[r²SCAN] Sc2V3Si4 in P41212: bulk modulus B = 146 GPa
[r²SCAN] monoclinic Al5Mo2SiTi in #5: bulk modulus B = 139 GPa
[r²SCAN+U] orthorhombic CoFeO12Ta4 in #65: bulk modulus B = 207 GPa
[MACE-MPA-0+D3(BJ) (machine-learned potential)] K2HgTiSe4 in I-42m: bulk modulus B = 25 GPa